DFT results

Within r2SCAN meta-GGA, K2SrNb6Cl18 [R-3] is found to have a B_0 of 24 GPa.
LaY₅In₃ [P6₃/mcm] was studied in r2SCAN meta-GGA, where its B_0 equals 53 GPa.